First-principles data

Calculations on Al3CoSc2 (space group No. 194) with r²SCAN yield an unscreened Drude plasma frequency ħω_p of 1.87 eV, a lowest bare plasma energy over all polarisations of 1.62 eV, an energy of the lowest-lying plasmon of 16.20 eV, a plasmonic figure of merit −ε′/ε″ at 633 nm of 0.02, a solar absorptance of an opaque sample of 43 % and a luminous transmittance T_lum for a 10 nm thin film of 21 %.
Calculations on InNi12Sb3 (space group No. 123) with r²SCAN yield an unscreened Drude plasma frequency ħω_p of 2.74 eV, a lowest bare plasma energy over all polarisations of 2.23 eV, an energy of the lowest-lying plasmon of 16.54 eV, a plasmonic figure of merit −ε′/ε″ at 633 nm of 0.60, a solar absorptance of an opaque sample of 38 % and a luminous transmittance T_lum for a 10 nm thin film of 28 %.
With r²SCAN, we obtain for Ga (space group No. 12) an unscreened Drude plasma frequency ħω_p of 10.83 eV, a lowest bare plasma energy over all polarisations of 10.06 eV, an energy of the lowest-lying plasmon of 13.78 eV, a plasmonic figure of merit −ε′/ε″ at 633 nm of 1.1, a solar absorptance of an opaque sample of 14 % and a luminous transmittance T_lum for a 10 nm thin film of 7 %.
Calculations on Fe6LiGe4 (space group No. 166) with r²SCAN yield an unscreened Drude plasma frequency ħω_p of 1.97 eV, a lowest bare plasma energy over all polarisations of 1.08 eV, an energy of the lowest-lying plasmon of 18.69 eV, a solar absorptance of an opaque sample of 45 %, a luminous transmittance T_lum for a 10 nm thin film of 21 % and an energy width ΔE of the hyperbolic window of 0.00 eV.
Calculations on PtMg11Y (space group No. 12) with r²SCAN yield an unscreened Drude plasma frequency ħω_p of 4.63 eV, a lowest bare plasma energy over all polarisations of 4.49 eV, an energy of the lowest-lying plasmon of 11.21 eV, a plasmonic figure of merit −ε′/ε″ at 633 nm of 0.82, a solar absorptance of an opaque sample of 26 % and a luminous transmittance T_lum for a 10 nm thin film of 22 %.
Calculations on Zn4AuY5 (space group No. 123) with r²SCAN yield an unscreened Drude plasma frequency ħω_p of 3.72 eV, a lowest bare plasma energy over all polarisations of 3.16 eV, an energy of the lowest-lying plasmon of 12.59 eV, a solar absorptance of an opaque sample of 46 %, a luminous transmittance T_lum for a 10 nm thin film of 29 % and an energy width ΔE of the hyperbolic window of 0.00 eV.
With r²SCAN, we obtain for Ni2FeW (space group No. 139) an unscreened Drude plasma frequency ħω_p of 4.29 eV, a lowest bare plasma energy over all polarisations of 3.94 eV, an energy of the lowest-lying plasmon of 16.48 eV, a solar absorptance of an opaque sample of 41 %, a luminous transmittance T_lum for a 10 nm thin film of 14 % and an energy width ΔE of the hyperbolic window of 0.00 eV.
With r²SCAN, we obtain for Al4Ta2La (space group No. 139) an unscreened Drude plasma frequency ħω_p of 3.58 eV, a lowest bare plasma energy over all polarisations of 3.19 eV, an energy of the lowest-lying plasmon of 15.60 eV, a solar absorptance of an opaque sample of 45 %, a luminous transmittance T_lum for a 10 nm thin film of 21 % and an energy width ΔE of the hyperbolic window of 0.00 eV.
With r²SCAN, we obtain for Sc2Mg2Fe (space group I4/mmm) an unscreened Drude plasma frequency ħω_p of 3.94 eV, a lowest bare plasma energy over all polarisations of 1.21 eV, an energy of the lowest-lying plasmon of 12.39 eV, a plasmonic figure of merit −ε′/ε″ at 633 nm of 0.41, a solar absorptance of an opaque sample of 37 % and a luminous transmittance T_lum for a 10 nm thin film of 25 %.
Calculations on ScMg2Zn3 (space group P4/mmm) with r²SCAN yield an unscreened Drude plasma frequency ħω_p of 5.50 eV, a lowest bare plasma energy over all polarisations of 5.06 eV, an energy of the lowest-lying plasmon of 12.70 eV, a plasmonic figure of merit −ε′/ε″ at 633 nm of 0.50, a solar absorptance of an opaque sample of 29 % and a luminous transmittance T_lum for a 10 nm thin film of 22 %.
With r²SCAN, we obtain for Cu9Mn3Nd2P7 (space group No. 174) an unscreened Drude plasma frequency ħω_p of 1.18 eV, a lowest bare plasma energy over all polarisations of 0.87 eV, an energy of the lowest-lying plasmon of 17.13 eV, a solar absorptance of an opaque sample of 51 %, a luminous transmittance T_lum for a 10 nm thin film of 22 % and an energy width ΔE of the hyperbolic window of 0.00 eV.
With r²SCAN, we obtain for Ga2PdCaSi (space group No. 63) an unscreened Drude plasma frequency ħω_p of 4.72 eV, a lowest bare plasma energy over all polarisations of 4.53 eV, an energy of the lowest-lying plasmon of 14.15 eV, a plasmonic figure of merit −ε′/ε″ at 633 nm of 0.06, a solar absorptance of an opaque sample of 42 % and a luminous transmittance T_lum for a 10 nm thin film of 25 %.
Calculations on AgRh2Mg3 (space group No. 123) with r²SCAN yield an unscreened Drude plasma frequency ħω_p of 5.21 eV, an energy of the lowest-lying plasmon of 14.51 eV, a plasmonic figure of merit −ε′/ε″ at 633 nm of 0.83, a solar absorptance of an opaque sample of 33 %, a luminous transmittance T_lum for a 10 nm thin film of 32 % and an energy width ΔE of the hyperbolic window of 0.00 eV.
Calculations on Sc6Zn2ON (space group Fm-3m) with r²SCAN yield an unscreened Drude plasma frequency ħω_p of 2.29 eV, an energy of the lowest-lying plasmon of 7.41 eV, an interband threshold energy E_ib of 0.34 eV, a solar absorptance of an opaque sample of 52 %, a luminous transmittance T_lum for a 10 nm thin film of 21 % and an average interband ε₂ between 800 and 2500 nm of 15.
With r²SCAN, we obtain for YBC (space group No. 12) an unscreened Drude plasma frequency ħω_p of 4.05 eV, a lowest bare plasma energy over all polarisations of 3.33 eV, an energy of the lowest-lying plasmon of 13.59 eV, a plasmonic figure of merit −ε′/ε″ at 633 nm of 0.07, a solar absorptance of an opaque sample of 57 % and a luminous transmittance T_lum for a 10 nm thin film of 53 %.
Calculations on VWMn2 (space group P4/mmm) with r²SCAN yield an unscreened Drude plasma frequency ħω_p of 5.31 eV, a lowest bare plasma energy over all polarisations of 4.92 eV, an energy of the lowest-lying plasmon of 16.77 eV, a solar absorptance of an opaque sample of 42 %, a luminous transmittance T_lum for a 10 nm thin film of 24 % and an energy width ΔE of the hyperbolic window of 0.00 eV.